Simulation summary

With DFT-HSE06, we obtain for tetragonal Al1 As1 O6 Ti1 in P42nm a theoretical band gap of 3.3 eV.
With DFT-r2SCAN, we obtain for orthorhombic Ca1 Ga6 In1 in Pmm2 an elastic stiffness constant C11 of 98.6 GPa, an elastic stiffness constant C12 of 42.7 GPa, an elastic stiffness constant C13 of 35.4 GPa, an elastic stiffness constant C22 of 82.2 GPa, an elastic stiffness constant C23 of 33.2 GPa and an elastic stiffness constant C33 of 79.3 GPa.